DFT results

* monoclinic Cs1 Fe1 Sc1 Te3 (space group P21/m): r²SCAN+rVV10 5s orbital population per Te atom (occupied states) 1.8, occupied Te 5s band center relative to the valence band maximum -11.10 eV, 5p orbital population per Te atom (occupied states) 4.8, occupied Te 5p band center relative to the valence band maximum -2.52 eV
* tetragonal K2 Se4 Tl1 V1 (space group I-42m): r²SCAN+rVV10 3p orbital population per K atom (occupied states) 6.0, occupied K 3p band center relative to the valence band maximum -13.28 eV, 6s orbital population per Tl atom (occupied states) 1.8, occupied Tl 6s band center relative to the valence band maximum -4.07 eV, 6p orbital population per Tl atom (occupied states) 1.1, 3d orbital population per V atom (occupied states) 3.7
* orthorhombic Pd5 Rh1 (space group Cmmm): r2SCAN 4d orbital population per Rh atom (occupied states) 8.1, normalized first moment of the occupied Rh 4d projected density of states about EF -2.51 eV, 4d orbital population per Pd atom (occupied states) 9.2, normalized first moment of the occupied Pd 4d projected density of states about EF -2.76 eV
* triclinic H6 Hg1 K2 Zn2 (space group P-1): r2SCAN 1s orbital population per H atom (occupied states) 1.6, occupied H 1s band center relative to the valence band maximum -1.92 eV